Calculated properties

| compound | symmetry | method | result |
|---|---|---|---|
| V₂O₅ | Fdd2 | r²SCAN | density of states effective mass for electrons 5.2 m_e; effective density of states in the conduction band at 300 K 3e+20 per cm³; E_CB2 − E_CB1 0.23 eV; hole effective mass 11 m_e; density-of-states mass m_d* for holes 11 m_e; VB effective density of states at 300 K 9e+20 per cm³ |
| Na₂Fe₃Cl₈ | R3̄ | r²SCAN+U | density of states effective mass for electrons 14 m_e; effective density of states in the conduction band at 300 K 1.3e+21 per cm³; energy difference from the first conduction band to the next with the same spin 0.00 eV; hole effective mass 18 m_e; density-of-states mass m_d* for holes 22 m_e; VB effective density of states at 300 K 2.6e+21 per cm³ |
| KLuFeS₃ | Cm | r²SCAN | density of states effective mass for electrons 6.4 m_e; effective density of states in the conduction band at 300 K 4e+20 per cm³; energy difference from the first conduction band to the next with the same spin 0.13 eV; spin splitting between the conduction band edges 0.20 eV; hole effective mass 13 m_e; density-of-states mass m_d* for holes 4.0 m_e |
| Mg(NO₃)₂ | Pca2₁ | r²SCAN | density of states effective mass for electrons 11 m_e; effective density of states in the conduction band at 300 K 9.1e+20 per cm³; E_CB2 − E_CB1 0.00 eV; density-of-states mass m_d* for holes 31 m_e; VB effective density of states at 300 K 4.3e+21 per cm³; energy separation ΔE to the next valence band 0.00 eV |
| K₆AuBr₅ | C2/m | r²SCAN+rVV10 | density of states effective mass for electrons 3.0 m_e; effective density of states in the conduction band at 300 K 1.3e+20 per cm³; E_CB2 − E_CB1 0.21 eV; hole effective mass 13 m_e; density-of-states mass m_d* for holes 17 m_e; VB effective density of states at 300 K 1.7e+21 per cm³ |
| TlPd(SO₄)₂ | P1̄ | r²SCAN | density of states effective mass for electrons 14 m_e; effective density of states in the conduction band at 300 K 1.3e+21 per cm³; energy difference from the first conduction band to the next with the same spin 0.15 eV; hole effective mass 9.7 m_e; density-of-states mass m_d* for holes 7.6 m_e; VB effective density of states at 300 K 5.3e+20 per cm³ |
| LiAc₂HS₃ | Immm | r²SCAN | density of states effective mass for electrons 0.82 m_e; effective density of states in the conduction band at 300 K 1.8e+19 per cm³; E_CB2 − E_CB1 0.80 eV; hole effective mass 0.63 m_e; density-of-states mass m_d* for holes 1.7 m_e; VB effective density of states at 300 K 5.5e+19 per cm³ |
| TlAuPuSe₃ | Cmcm | r²SCAN+rVV10 | density of states effective mass for electrons 6.3 m_e; effective density of states in the conduction band at 300 K 3.9e+20 per cm³; energy difference from the first conduction band to the next with the same spin 0.00 eV; spin splitting between the conduction band edges 1.32 eV; hole effective mass 1.5 m_e; density-of-states mass m_d* for holes 1.4 m_e |
| CuPdGaO₄ | Imma | r²SCAN | density of states effective mass for electrons 0.75 m_e; effective density of states in the conduction band at 300 K 1.6e+19 per cm³; E_CB2 − E_CB1 0.51 eV; hole effective mass 3.4 m_e; density-of-states mass m_d* for holes 4.2 m_e; VB effective density of states at 300 K 2.2e+20 per cm³ |
| CsWO₂F₃ | Imma | r²SCAN | density of states effective mass for electrons 5.8 m_e; effective density of states in the conduction band at 300 K 3.5e+20 per cm³; E_CB2 − E_CB1 0.03 eV; hole effective mass 4.5 m_e; density-of-states mass m_d* for holes 7.6 m_e; VB effective density of states at 300 K 5.2e+20 per cm³ |
| KGdMgS₃ | P2₁/m | r²SCAN+rVV10 | density of states effective mass for electrons 2.1 m_e; effective density of states in the conduction band at 300 K 7.4e+19 per cm³; energy difference from the first conduction band to the next with the same spin 0.04 eV; hole effective mass 2.6 m_e; density-of-states mass m_d* for holes 4.2 m_e; VB effective density of states at 300 K 2.1e+20 per cm³ |
| La₆TcBr₁₀ | P1̄ | r²SCAN+rVV10 | density of states effective mass for electrons 4.0 m_e; effective density of states in the conduction band at 300 K 2e+20 per cm³; energy difference from the first conduction band to the next with the same spin 0.07 eV; hole effective mass 28 m_e; density-of-states mass m_d* for holes 10 m_e; VB effective density of states at 300 K 8.1e+20 per cm³ |
| Sc₂Te₃ | R3̄ | r²SCAN+rVV10 | density of states effective mass for electrons 5.8 m_e; effective density of states in the conduction band at 300 K 3.5e+20 per cm³; E_CB2 − E_CB1 0.24 eV; hole effective mass 0.28 m_e; density-of-states mass m_d* for holes 0.49 m_e; VB effective density of states at 300 K 8.5e+18 per cm³ |
| Pb₃Zn₃PoO₆(PO₄)₂ | P321 | r²SCAN | density of states effective mass for electrons 14 m_e; effective density of states in the conduction band at 300 K 1.2e+21 per cm³; E_CB2 − E_CB1 1.15 eV; hole effective mass 5.8 m_e; density-of-states mass m_d* for holes 6.7 m_e; VB effective density of states at 300 K 4.4e+20 per cm³ |
| celestite (SrSO₄) | - | r²SCAN | density of states effective mass for electrons 0.49 m_e; effective density of states in the conduction band at 300 K 8.6e+18 per cm³; E_CB2 − E_CB1 0.88 eV; hole effective mass 4.1 m_e; density-of-states mass m_d* for holes 7.5 m_e; VB effective density of states at 300 K 5.2e+20 per cm³ |
| HoMnTeO₆ | C2/c | r²SCAN+U | density of states effective mass for electrons 14 m_e; effective density of states in the conduction band at 300 K 1.4e+21 per cm³; energy difference from the first conduction band to the next with the same spin 0.00 eV; hole effective mass 16 m_e; density-of-states mass m_d* for holes 16 m_e; VB effective density of states at 300 K 1.5e+21 per cm³ |
| BaSr₂Np₃N₈ | R3m | r²SCAN | density of states effective mass for electrons 4.2 m_e; effective density of states in the conduction band at 300 K 2.1e+20 per cm³; energy difference from the first conduction band to the next with the same spin 0.00 eV; spin splitting between the conduction band edges 0.18 eV; hole effective mass 24 m_e; density-of-states mass m_d* for holes 13 m_e |
| ZrF₄ | P1̄ | r²SCAN | density of states effective mass for electrons 1.9 m_e; effective density of states in the conduction band at 300 K 6.8e+19 per cm³; E_CB2 − E_CB1 0.57 eV; hole effective mass 3.4 m_e; density-of-states mass m_d* for holes 9.3 m_e; VB effective density of states at 300 K 7.1e+20 per cm³ |
| TlAlW₂O₈ | P3̄m1 | r²SCAN | density of states effective mass for electrons 14 m_e; effective density of states in the conduction band at 300 K 1.3e+21 per cm³; E_CB2 − E_CB1 0.00 eV; hole effective mass 3.2 m_e; density-of-states mass m_d* for holes 9.3 m_e; VB effective density of states at 300 K 7.1e+20 per cm³ |
| RbTiPo2 | C2/c | r²SCAN+rVV10 | density of states effective mass for electrons 5.2 m_e; effective density of states in the conduction band at 300 K 3e+20 per cm³; energy difference from the first conduction band to the next with the same spin 0.25 eV; hole effective mass 6.9 m_e; density-of-states mass m_d* for holes 13 m_e; VB effective density of states at 300 K 1.1e+21 per cm³ |
| Na₂CaPbF₆ | R3 | r²SCAN | density of states effective mass for electrons 1.0 m_e; effective density of states in the conduction band at 300 K 2.5e+19 per cm³; E_CB2 − E_CB1 1.66 eV; hole effective mass 8.7 m_e; density-of-states mass m_d* for holes 16 m_e; VB effective density of states at 300 K 1.7e+21 per cm³ |
| K₂ZnBr₄ | P2₁ | r²SCAN+rVV10 | density of states effective mass for electrons 0.40 m_e; effective density of states in the conduction band at 300 K 6.2e+18 per cm³; E_CB2 − E_CB1 1.05 eV; hole effective mass 1.5 m_e; density-of-states mass m_d* for holes 2.9 m_e; VB effective density of states at 300 K 1.2e+20 per cm³ |
| Ba₃PbCl₈ | I4/mmm | r²SCAN+rVV10 | density of states effective mass for electrons 4.2 m_e; effective density of states in the conduction band at 300 K 2.2e+20 per cm³; E_CB2 − E_CB1 0.19 eV; hole effective mass 2.0 m_e; density-of-states mass m_d* for holes 2.9 m_e; VB effective density of states at 300 K 1.3e+20 per cm³ |
| Ca₂(CN₂)Cl₂ | C2/m | r²SCAN | density of states effective mass for electrons 4.1 m_e; effective density of states in the conduction band at 300 K 2.1e+20 per cm³; E_CB2 − E_CB1 0.39 eV; hole effective mass 2.2 m_e; density-of-states mass m_d* for holes 4.4 m_e; VB effective density of states at 300 K 2.3e+20 per cm³ |
| K₃La₂AcTe₆ | C2/m | r²SCAN+rVV10 | density of states effective mass for electrons 1.3 m_e; effective density of states in the conduction band at 300 K 3.9e+19 per cm³; E_CB2 − E_CB1 0.22 eV; hole effective mass 0.88 m_e; density-of-states mass m_d* for holes 1.5 m_e; VB effective density of states at 300 K 4.5e+19 per cm³ |
| BaSc₂(SeO₃)₄ | P1̄ | r²SCAN | density of states effective mass for electrons 4.1 m_e; effective density of states in the conduction band at 300 K 2.1e+20 per cm³; E_CB2 − E_CB1 0.09 eV; hole effective mass 2.4 m_e; density-of-states mass m_d* for holes 2.6 m_e; VB effective density of states at 300 K 1e+20 per cm³ |
| Rb₃AuBr₆ | Immm | r²SCAN+rVV10 | density of states effective mass for electrons 2.6 m_e; effective density of states in the conduction band at 300 K 1e+20 per cm³; E_CB2 − E_CB1 3.33 eV; hole effective mass 3.5 m_e; density-of-states mass m_d* for holes 3.5 m_e; VB effective density of states at 300 K 1.7e+20 per cm³ |
| LaSe2F | P-1 | r²SCAN | density of states effective mass for electrons 1.3 m_e; effective density of states in the conduction band at 300 K 3.8e+19 per cm³; E_CB2 − E_CB1 0.92 eV; hole effective mass 1.7 m_e; density-of-states mass m_d* for holes 1.8 m_e; VB effective density of states at 300 K 6.3e+19 per cm³ |
| Cs₂WBrF₆ | C2/m | r²SCAN+U | density of states effective mass for electrons 13 m_e; effective density of states in the conduction band at 300 K 1.1e+21 per cm³; energy difference from the first conduction band to the next with the same spin 0.01 eV; spin splitting between the conduction band edges 0.48 eV; hole effective mass 10 m_e; density-of-states mass m_d* for holes 8.8 m_e |
| CeNF | R3̄m | r²SCAN | density of states effective mass for electrons 33 m_e; effective density of states in the conduction band at 300 K 4.8e+21 per cm³; E_CB2 − E_CB1 0.03 eV; hole effective mass 1.5 m_e; density-of-states mass m_d* for holes 5.5 m_e; VB effective density of states at 300 K 3.2e+20 per cm³ |
| LiAl(CN₂)₂ | Pbcn | r²SCAN | density of states effective mass for electrons 1.8 m_e; effective density of states in the conduction band at 300 K 6e+19 per cm³; E_CB2 − E_CB1 0.00 eV; hole effective mass 2.4 m_e; density-of-states mass m_d* for holes 5.1 m_e; VB effective density of states at 300 K 2.9e+20 per cm³ |
| BaCo₂(PO₄)₂·H₂O | C2 | r²SCAN+U | density of states effective mass for electrons 30 m_e; effective density of states in the conduction band at 300 K 4.2e+21 per cm³; energy difference from the first conduction band to the next with the same spin 0.04 eV; hole effective mass 26 m_e; density-of-states mass m_d* for holes 19 m_e; VB effective density of states at 300 K 2.1e+21 per cm³ |